Within r²SCAN+rVV10, harmonic, at constant volume, YB12 [Fm-3m] is found to have a constant-volume heat capacity at 298 K (r2SCAN, harmonic approximation) of 165 J/(mol K).